First-principles data

r2SCAN run on ZrPd₅Ga₂ (I4/mmm) finished: bulk modulus = 175 GPa
r2SCAN+U run on Ba2Cu2CrF12 (P-1) finished: bulk modulus = 67 GPa
r2SCAN run on Y₃Cu₄B₄C₃ (I4/mmm) finished: bulk modulus = 151 GPa
r2SCAN run on Sc6Ni16Ga7 (Fm-3m) finished: bulk modulus = 146 GPa
r2SCAN run on LaMg₁₄Al (Amm2) finished: bulk modulus = 39 GPa
SevenNet-l3i5 (machine-learned potential) run on GaSc4N5 (I4/m) finished: bulk modulus = 205 GPa
r2SCAN+rVV10 run on Co₄ZnGa₁₁ (P2/m) finished: bulk modulus = 118 GPa
r2SCAN run on Y₅Se₂S₅ (C2/m) finished: bulk modulus = 76 GPa